First-principles data

1. chromium tetraphosphide [C2/c, #15]: PBE+D3 cell volume (20 atoms) 288.2 Å³
2. Bi2OSe2 [P4/nmm]: PET-OMat-S+D3(BJ) (machine-learned potential) cell volume (10 atoms) 238.2 Å³
3. ordered ZrTiSi0.5Ge0.5 [Imma, #74]: hybrid DFT (HSE06) cell volume (24 atoms) 425.9 Å³, volume per atom 17.75 Å³
4. MnAlSi [Amm2, #38]: DFT (PBE) cell volume 441.4 Å³, number of formula units Z 12
5. Ba2Sr4Ca3 [Fmmm, #69]: DFT (r2SCAN) cell volume 2013 Å³, number of formula units Z 4
6. ordered Cd0.8Zn0.2S0.2Se0.8 [R3m, #160]: MACE-MPA-0 (machine-learned potential) cell volume (hexagonal axes, 30 atoms) 842.4 Å³, volume per atom 28.08 Å³
7. C6H4S4 [P21/c, #14]: rVV10 cell volume (Z = 4) 760.2 Å³
8. Cs2S2O5 [P21/m]: r2SCAN+rVV10 cell volume (Z = 2) 353.0 Å³
9. 6R-tantalum disulphide: r2SCAN+rVV10 cell volume (hexagonal axes) 348.7 Å³, number of atoms in the cell 18, volume per atom 19.37 Å³
10. Cu6ZnGe [P-6m2, #187]: DFT (r2SCAN) cell volume 96.72 Å³, number of atoms in the cell 8
11. Lu2Co2I [P63/mmc, #194]: DFT (r2SCAN) cell volume (Z = 2) 222.9 Å³
12. molybdenum(IV) oxide [Fm-3m, #225]: MACE-MPA-0 (machine-learned potential) cell volume 128.6 Å³, number of atoms in the cell 12, volume per atom 10.72 Å³
13. scandium monotelluride [P63/mmc, #194]: DFT (r2SCAN) cell volume 203.2 Å³, number of formula units Z 4
14. SrPdSb [P63/mmc]: DFT (PBEsol) cell volume (Z = 2) 159.2 Å³
15. MgZr3Pt2AuAl2 [Amm2, #38]: hybrid DFT (HSE06) cell volume 329.8 Å³, number of formula units Z 2
16. K2AuOI [Imma, #74]: DFT (PBE) cell volume 557.6 Å³, number of atoms in the cell 20, volume per atom 27.88 Å³